Simulation summary

Within DFT-PBEsol, Al3BN4 [P-43m] (biaxial ε_∥ = +3.6%, (001) plane) is found to have a static permittivity of 10.6. Rb3FeF6 [Fm-3m] was studied in r2SCAN+U, where its density equals 3.76 g/cm³ and its energy above competing phases equals 18 meV/atom. A neutral Pt-site vacancy in YPtGa3 [I-4m2] (25-atom supercell, elemental reference states) was studied in DFT (LDA) (remark: doubtful: it includes the strain energy of another functional's geometry), where its defect formation energy equals 2.03 eV. CuNbN2 [R-3m] was studied in DFT-r2SCAN, where its density equals 6.18 g/cm³, its energy above competing phases equals 135 meV/atom and its cohesive energy equals 5.55 eV/atom. ThIr2Ge2 [P4/nmm] was studied in r2SCAN with the coupling to phonons, where its Sommerfeld coefficient γ in r2SCAN equals 12.70 mJ/(mol K²). CuBSeS [I2_12_12_1] was studied in DFT-r2SCAN, where its volume equals 15.4 Å³/atom. CsYSe2 [P6_3/mmc] was studied in DFT-HSE06, where its calculated least direct gap equals 3.52 eV. B2PSb [R3m] was studied in PBE+D3, where its volume equals 14.8 Å³/atom. ordered SrClBr0.5I0.5 [R3m] (biaxial ε_∥ = +3.6%, (0001) plane) was studied in HSE06@PBE, where its calculated band gap equals 5.38 eV. Within DFT-HSE06, BaTa2WSe6 [P6_322] is found to have a calculated least direct gap of 1.52 eV. ThHf2N2 [R-3m] was studied in DFT-r2SCAN, where its net moment equals 0.00 μB/atom. Within r2SCAN+D4, averaged at 300 K, bismuth triiodide (BiI3) [C2/m] is found to have a mean hole mass of 2.07 mₑ.